Y<sub>2</sub>ScSn<sub>2</sub> in P4/mbm; r²SCAN; electrons per atom (filled shells, Sn 5p): 3.2; band centre from the Fermi level (filled shells, Sn 5p): -2.36 eV
PdSO<sub>4</sub> in Cc; r2SCAN+rVV10; electrons per atom (filled shells, Pd 4d): 8.5; band centre from the valence band top (filled shells, Pd 4d): -1.36 eV; electrons per atom (filled shells, S 3p): 1.2; band centre from the valence band top (filled shells, S 3p): -7.61 eV; electrons per atom (filled shells, O 2p): 4.8; band centre from the valence band top (filled shells, O 2p): -4.50 eV
Cu(IO<sub>3</sub>)<sub>2</sub> in P2<sub>1</sub>/m; r2SCAN+rVV10; electrons per atom (filled shells, Cu 3d): 9.2; band centre from the valence band top (filled shells, Cu 3d): -2.18 eV; electrons per atom (filled shells, I 5p): 2.2; band centre from the valence band top (filled shells, I 5p): -5.98 eV; electrons per atom (filled shells, O 2p): 4.9; band centre from the valence band top (filled shells, O 2p): -3.47 eV
TaMnRu<sub>2</sub> in P4/mmm; r²SCAN; electrons per atom (filled shells, Ta 5d): 3.8; band centre from the Fermi level (filled shells, Ta 5d): -3.49 eV; electrons per atom (filled shells, Mn 3d): 5.5; band centre from the Fermi level (filled shells, Mn 3d): -3.02 eV; electrons per atom (filled shells, Ru 4d): 7.4; band centre from the Fermi level (filled shells, Ru 4d): -2.98 eV
C<sub>12</sub>H<sub>14</sub>N<sub>2</sub>O<sub>4</sub>S in Pc; r2SCAN+rVV10; electrons per atom (filled shells, C 2p): 2.6; band centre from the valence band top (filled shells, C 2p): -5.22 eV; electrons per atom (filled shells, H 1s): 0.6; band centre from the valence band top (filled shells, H 1s): -5.84 eV; electrons per atom (filled shells, O 2p): 4.5; band centre from the valence band top (filled shells, O 2p): -4.18 eV
Y<sub>3</sub>Se<sub>2</sub> in P-3m1; r2SCAN+rVV10; electrons per atom (filled shells, Y 4d): 2.1; band centre from the Fermi level (filled shells, Y 4d): -2.67 eV; electrons per atom (filled shells, Se 4p): 4.6; band centre from the Fermi level (filled shells, Se 4p): -5.11 eV
beta-Hg<sub>2</sub>MoO<sub>4</sub> in P2<sub>1</sub>/c; r2SCAN+rVV10; electrons per atom (filled shells, Hg 5d): 9.9; band centre from the valence band top (filled shells, Hg 5d): -5.62 eV; electrons per atom (filled shells, Mo 4d): 3.4; band centre from the valence band top (filled shells, Mo 4d): -4.82 eV; electrons per atom (filled shells, O 2p): 4.8; band centre from the valence band top (filled shells, O 2p): -3.30 eV
La<sub>4</sub>PdAu in P4/mcc; r²SCAN; electrons per atom (filled shells, La 5d): 2.2; band centre from the Fermi level (filled shells, La 5d): -1.31 eV; electrons per atom (filled shells, La 4f): 0.1; band centre from the Fermi level (filled shells, La 4f): -1.42 eV; electrons per atom (filled shells, Pd 4d): 9.2; band centre from the Fermi level (filled shells, Pd 4d): -3.31 eV
V<sub>3</sub>FePt<sub>12</sub> in P4/mmm; r²SCAN; electrons per atom (filled shells, V 3d): 3.7; band centre from the Fermi level (filled shells, V 3d): -2.22 eV; electrons per atom (filled shells, Fe 3d): 6.3; band centre from the Fermi level (filled shells, Fe 3d): -4.33 eV; electrons per atom (filled shells, Pt 5d): 8.9; band centre from the Fermi level (filled shells, Pt 5d): -3.85 eV
La<sub>4</sub>Pd<sub>12</sub>Ga in Im-3m; r²SCAN; electrons per atom (filled shells, La 5d): 2.0; band centre from the Fermi level (filled shells, La 5d): -3.32 eV; electrons per atom (filled shells, La 4f): 0.2; band centre from the Fermi level (filled shells, La 4f): -2.89 eV; electrons per atom (filled shells, Pd 4d): 9.3; band centre from the Fermi level (filled shells, Pd 4d): -3.28 eV
BaCu<sub>2</sub>Al<sub>2</sub> in I4/mmm; r²SCAN; electrons per atom (filled shells, Ba 5p): 6.0; band centre from the Fermi level (filled shells, Ba 5p): -13.42 eV; electrons per atom (filled shells, Cu 3d): 9.8; band centre from the Fermi level (filled shells, Cu 3d): -3.27 eV; electrons per atom (filled shells, Al 3p): 2.6; band centre from the Fermi level (filled shells, Al 3p): -2.78 eV
Fe<sub>2</sub>Ti<sub>3</sub>Nb(PO<sub>4</sub>)<sub>6</sub> in P1; r2SCAN+U; electrons per atom (filled shells, Fe 3d): 6.2; band centre from the valence band top (filled shells, Fe 3d): -4.49 eV; electrons per atom (filled shells, Ti 3d): 2.0; band centre from the valence band top (filled shells, Ti 3d): -4.72 eV; electrons per atom (filled shells, Nb 4d): 2.8; band centre from the valence band top (filled shells, Nb 4d): -5.76 eV
C6H4O4N2·2H2O in P-1; r2SCAN+rVV10; electrons per atom (filled shells, C 2p): 2.3; band centre from the valence band top (filled shells, C 2p): -5.35 eV; electrons per atom (filled shells, H 1s): 0.5; band centre from the valence band top (filled shells, H 1s): -6.53 eV; electrons per atom (filled shells, O 2p): 4.8; band centre from the valence band top (filled shells, O 2p): -3.44 eV
ordered Ta<sub>1.5</sub>Nb<sub>1.5</sub>Ir in Pmm2; r²SCAN; electrons per atom (filled shells, Ta 5d): 4.0; band centre from the Fermi level (filled shells, Ta 5d): -2.56 eV; electrons per atom (filled shells, Nb 4d): 4.2; band centre from the Fermi level (filled shells, Nb 4d): -2.54 eV; electrons per atom (filled shells, Ir 5d): 7.8; band centre from the Fermi level (filled shells, Ir 5d): -3.68 eV
La<sub>6</sub>Mg<sub>2</sub>ON in Fm-3m; r2SCAN+rVV10; electrons per atom (filled shells, La 5d): 2.2; band centre from the Fermi level (filled shells, La 5d): -1.19 eV; electrons per atom (filled shells, La 4f): 0.1; band centre from the Fermi level (filled shells, La 4f): -1.85 eV; electrons per atom (filled shells, O 2p): 4.7; band centre from the Fermi level (filled shells, O 2p): -4.99 eV
TlNiPu<sub>2</sub>S<sub>4</sub> in Cmcm; r²SCAN; electrons per atom (filled shells, Pu 5f): 5.3; band centre from the Fermi level (filled shells, Pu 5f): -0.91 eV; electrons per atom (filled shells, S 3p): 4.5; band centre from the Fermi level (filled shells, S 3p): -3.67 eV
KTl<sub>3</sub>F<sub>6</sub> in P2<sub>1</sub>/c; r²SCAN; electrons per atom (filled shells, K 3p): 6.0; band centre from the valence band top (filled shells, K 3p): -10.58 eV; electrons per atom (filled shells, Tl 6s): 1.4; band centre from the valence band top (filled shells, Tl 6s): -2.38 eV; electrons per atom (filled shells, Tl 6p): 0.5; band centre from the valence band top (filled shells, Tl 6p): -2.85 eV
KSrYCl<sub>6</sub> in P-31c; r2SCAN+rVV10; electrons per atom (filled shells, K 3p): 6.0; band centre from the valence band top (filled shells, K 3p): -10.83 eV; electrons per atom (filled shells, Y 4d): 1.6; electrons per atom (filled shells, Cl 3p): 5.6; band centre from the valence band top (filled shells, Cl 3p): -0.96 eV
MgInVO<sub>4</sub> in P4<sub>1</sub>22; r2SCAN+U; electrons per atom (filled shells, In 5s): 0.6; band centre from the valence band top (filled shells, In 5s): -6.43 eV; electrons per atom (filled shells, In 5p): 0.8; band centre from the valence band top (filled shells, In 5p): -4.88 eV; electrons per atom (filled shells, V 3d): 3.1; band centre from the valence band top (filled shells, V 3d): -2.12 eV
LaRuIrB<sub>2</sub> in I-4m2; r²SCAN; electrons per atom (filled shells, Ir 5d): 7.8; band centre from the Fermi level (filled shells, Ir 5d): -3.75 eV; electrons per atom (filled shells, B 2p): 2.4; band centre from the Fermi level (filled shells, B 2p): -3.70 eV
Pd<sub>4</sub>Cu<sub>3</sub>Sn in P4/mmm; r²SCAN; electrons per atom (filled shells, Pd 4d): 9.4; band centre from the Fermi level (filled shells, Pd 4d): -3.23 eV; electrons per atom (filled shells, Cu 3d): 9.8; band centre from the Fermi level (filled shells, Cu 3d): -2.35 eV; electrons per atom (filled shells, Sn 5s): 1.3; band centre from the Fermi level (filled shells, Sn 5s): -8.52 eV
Am6MoO12 in R-3; r²SCAN; electrons per atom (filled shells, O 2p): 4.7; band centre from the Fermi level (filled shells, O 2p): -4.42 eV
Cs<sub>8</sub>AuI<sub>3</sub>Br<sub>4</sub> in R-3m; r2SCAN+rVV10; electrons per atom (filled shells, Br 4p): 5.8; band centre from the valence band top (filled shells, Br 4p): -1.34 eV
Mo<sub>3</sub>Mn<sub>3</sub>B<sub>4</sub> in Amm2; r²SCAN; electrons per atom (filled shells, Mo 4d): 5.2; band centre from the Fermi level (filled shells, Mo 4d): -3.49 eV; electrons per atom (filled shells, Mn 3d): 5.7; band centre from the Fermi level (filled shells, Mn 3d): -2.51 eV; electrons per atom (filled shells, B 2p): 2.6; band centre from the Fermi level (filled shells, B 2p): -4.54 eV